Computed values

According to GGA-PBEsol, cubic SrTiO3 [Pm-3m] has a unit cell volume of 58.79 Å³ and a number of atoms in the cell of 5.
According to GGA-PBEsol, ZrCuSiAs-type LaZnAsO has a unit cell volume (8 atoms) of 147.0 Å³.
According to MACE-MPA-0 (machine-learned potential), Al4 Lu1 Nb2 [I4/mmm] has a unit cell volume of 254.6 Å³, a number of formula units Z of 2 and a volume per atom of 18.19 Å³.
At the r2SCAN meta-GGA level, Si11C [P3m1] shows a unit cell volume of 222.2 Å³ and a number of atoms in the cell of 12.